{"compound": "orthorhombic Ta₃NbO₁₀", "space_group": "Pmm2", "method": "PBE0@PBE", "calculated Eg (direct) [eV]": 4.945}